Simulation summary

1. Sc₂ZrCoCu₂Al₃ (Amm2, No. 38): r²SCAN cell volume V 293.1 Å³, number of atoms in the cell 18, volume per atom 16.28 Å³